Calculated properties

[MACE-MPA-0 (machine-learned potential)] Al2Ru2TiW (Imm2, #44): unit cell volume = 178.0 Å³, number of formula units Z = 2
[HSE06] IrZr (Cmcm, #63): unit cell volume (Z = 8) = 280.0 Å³